## orthorhombic ZnNi2Fe (Pmmm)
r2SCAN meta-GGA results
E above hull: 34 meV/atom
E_coh: 4.01 eV per atom
electronic density of states at the Fermi level N(EF): 0.52 per eV per atom
unenhanced Sommerfeld coefficient γ: 4.88 mJ/(mol K²)
density ρ: 8.64 g/cm^3

## tetragonal PdRhCaAs2 (I-4m2)
r2SCAN meta-GGA results
E above hull: 89 meV/atom
E_coh: 4.25 eV per atom
electronic density of states at the Fermi level N(EF): 0.75 per eV per atom
unenhanced Sommerfeld coefficient γ: 8.85 mJ/(mol K²)
density ρ: 7.17 g/cm^3

## tetragonal AuPd2La2 (P4/mbm)
r2SCAN meta-GGA results
E above hull: 15 meV/atom
E_coh: 4.77 eV per atom
electronic density of states at the Fermi level N(EF): 0.76 per eV per atom
unenhanced Sommerfeld coefficient γ: 8.95 mJ/(mol K²)
density ρ: 9.63 g/cm^3
DFT+SOC formation energy: -0.873 eV per atom

## orthorhombic In2Ag3La (Cmmm)
r2SCAN meta-GGA results
E above hull: 4 meV/atom
E_coh: 3.23 eV per atom
electronic density of states at the Fermi level N(EF): 0.40 per eV per atom
unenhanced Sommerfeld coefficient γ: 5.70 mJ/(mol K²)
density ρ: 8.45 g/cm^3

## rhombohedral Pb2YbP2 (R-3m)
r²SCAN+rVV10 results
E above hull: 0.0 meV/atom
E_coh: 3.76 eV per atom
electronic density of states at the Fermi level N(EF): 0.14 per eV per atom
unenhanced Sommerfeld coefficient γ: 1.70 mJ/(mol K²)
density ρ: 8.20 g/cm^3
DFT+SOC formation energy: -0.605 eV per atom

## hexagonal PbRhCe (P-62m)
r2SCAN meta-GGA results
E above hull: 0.0 meV/atom
E_coh: 4.82 eV per atom
electronic density of states at the Fermi level N(EF): 1.63 per eV per atom
unenhanced Sommerfeld coefficient γ: 11.55 mJ/(mol K²)
density ρ: 10.81 g/cm^3
DFT+SOC formation energy: -0.747 eV per atom

## sylvanite (AuAgTe4)
r²SCAN+rVV10 results
E above hull: 0.0 meV/atom
E_coh: 2.91 eV per atom
electronic density of states at the Fermi level N(EF): 0.04 per eV per atom
unenhanced Sommerfeld coefficient γ: 0.60 mJ/(mol K²)
density ρ: 7.95 g/cm^3
DFT+SOC formation energy: -0.075 eV per atom
expt.: density = 8.1 g/cm³

## Ni2Ga2Ge (C2/m)
PBEsol+DMFT results
electronic specific heat coefficient: 2.965 mJ/(mol K²)

## tetragonal TiHfGe (P4/nmm), +2% equibiaxial strain in (110)
PBEsol+DMFT results
electronic specific heat coefficient: 6.897 mJ/(mol K²)

## HfTi2O (C2/c)
r²SCAN, harmonic, at constant volume results
harmonic heat capacity CV at 298 K (r2SCAN): 86.4 J/(mol K)

## Zr6FeAu2 (P-62m)
r2SCAN meta-GGA results
E above hull: 78 meV/atom
E_coh: 5.35 eV per atom
electronic density of states at the Fermi level N(EF): 1.04 per eV per atom
unenhanced Sommerfeld coefficient γ: 22.05 mJ/(mol K²)
density ρ: 9.09 g/cm^3
DFT+SOC formation energy: -0.306 eV per atom

## monoclinic CuTlO (C2/c)
r²SCAN+U, harmonic, at constant volume results
harmonic lattice specific heat at T = 298 K at the r²SCAN+U level: 66.3 J/(mol K)